First-principles data

r²SCAN+U predicts that CsScVF6 in Imma has an electrons per atom (filled shells, Cs 5p) of 6.0, a band centre from the valence band top (filled shells, Cs 5p) of -10.08 eV, an electrons per atom (filled shells, Sc 3d) of 1.0, a band centre from the valence band top (filled shells, Sc 3d) of -7.83 eV, an electrons per atom (filled shells, V 3d) of 3.4 and a band centre from the valence band top (filled shells, V 3d) of -1.06 eV.

r²SCAN+U gives CsPu2F7 in Cmmm, orthorhombic an electrons per atom (filled shells, Cs 5p) of 5.9, a band centre from the valence band top (filled shells, Cs 5p) of -8.36 eV, an electrons per atom (filled shells, Pu 6d) of 0.9, a band centre from the valence band top (filled shells, Pu 6d) of -5.84 eV, an electrons per atom (filled shells, Pu 5f) of 5.2 and a band centre from the valence band top (filled shells, Pu 5f) of -0.37 eV.

r2SCAN gives Y3GaSi in Cmmm, orthorhombic an electrons per atom (filled shells, Y 4d) of 2.0, a band centre from the Fermi level (filled shells, Y 4d) of -1.65 eV, an electrons per atom (filled shells, Ga 4s) of 1.1, a band centre from the Fermi level (filled shells, Ga 4s) of -6.32 eV, an electrons per atom (filled shells, Ga 4p) of 2.5 and a band centre from the Fermi level (filled shells, Ga 4p) of -1.71 eV.

r2SCAN gives Sc2Pt3Si5 in Ibam, orthorhombic an electrons per atom (filled shells, Sc 3d) of 1.9, a band centre from the Fermi level (filled shells, Sc 3d) of -2.52 eV, an electrons per atom (filled shells, Pt 5d) of 8.9, a band centre from the Fermi level (filled shells, Pt 5d) of -5.31 eV, an electrons per atom (filled shells, Si 3p) of 2.9 and a band centre from the Fermi level (filled shells, Si 3p) of -4.86 eV.

r²SCAN+U predicts that AgCrO2F2 in P21/m has an electrons per atom (filled shells, Ag 4d) of 9.7, a band centre from the valence band top (filled shells, Ag 4d) of -1.57 eV, an electrons per atom (filled shells, Cr 3d) of 3.8, a band centre from the valence band top (filled shells, Cr 3d) of -3.87 eV, an electrons per atom (filled shells, O 2p) of 4.7 and a band centre from the valence band top (filled shells, O 2p) of -3.59 eV.

r2SCAN predicts that Ti4ZnSi7 in I-4m2, tetragonal has an electrons per atom (filled shells, Ti 3d) of 3.2, a band centre from the Fermi level (filled shells, Ti 3d) of -2.07 eV, an electrons per atom (filled shells, Zn 3d) of 9.9, a band centre from the Fermi level (filled shells, Zn 3d) of -7.45 eV, an electrons per atom (filled shells, Si 3p) of 2.9 and a band centre from the Fermi level (filled shells, Si 3p) of -3.98 eV.

r2SCAN gives ScZr2Cu3 in P4/mmm, tetragonal an electrons per atom (filled shells, Sc 3d) of 1.9, a band centre from the Fermi level (filled shells, Sc 3d) of -1.93 eV, an electrons per atom (filled shells, Zr 4d) of 3.3, a band centre from the Fermi level (filled shells, Zr 4d) of -2.00 eV, an electrons per atom (filled shells, Cu 3d) of 9.7 and a band centre from the Fermi level (filled shells, Cu 3d) of -3.37 eV.

r2SCAN predicts that Pd4Sb in P-1, triclinic has an electrons per atom (filled shells, Pd 4d) of 9.4, a band centre from the Fermi level (filled shells, Pd 4d) of -2.77 eV, an electrons per atom (filled shells, Sb 5s) of 1.5, a band centre from the Fermi level (filled shells, Sb 5s) of -10.48 eV, an electrons per atom (filled shells, Sb 5p) of 3.1 and a band centre from the Fermi level (filled shells, Sb 5p) of -4.73 eV.